Simulation summary

formula  symmetry  theory  result
SnSi3  Fmm2  DFT-r2SCAN  unit cell volume (16 atoms) 396.2 Å³
trigonal ordered Si₀.₅Sn₀.₅  No. 156  DFT-HSE06  cell volume V 271.0 Å³; number of atoms in the cell 10
orthorhombic Ti₃C₂N  No. 71  PET-OMAD-S (machine-learned potential)  volume of the unit cell 116.0 Å³; number of formula units Z 2
tetragonal Ba₂TaHfO₆  No. 123  DFT-PBEsol  unit cell volume 138.8 Å³; number of atoms in the cell 10
LiBaAs  P63/mmc  DFT-r2SCAN  cell volume 163.7 Å³; number of formula units Z 2
trigonal TiMoN₂  No. 164  DFT-PBEsol  volume of the unit cell 38.45 Å³; number of formula units Z 1
orthorhombic Th₃OsTe₂  No. 62  DFT-HSE06  unit cell volume 735.6 Å³; number of atoms in the cell 24
orthorhombic YScVO₄  No. 62  r2SCAN+U  unit cell volume 320.9 Å³; number of atoms in the cell 28
trigonal In₃N₂As  No. 156  PET-OMAD-S (machine-learned potential)  unit cell volume (6 atoms) 114.7 Å³
orthorhombic Hf₃AlAs  No. 63  DFT-PBEsol  volume of the unit cell 408.5 Å³; number of atoms in the cell 20; volume per atom 20.43 Å³
orthorhombic Cs₃RbOCl₂  No. 71  AM05  unit cell volume (14 atoms) 520.1 Å³
orthorhombic Dy₃InSe₂  No. 71  r2SCAN+rVV10  unit cell volume (Z = 2) 302.8 Å³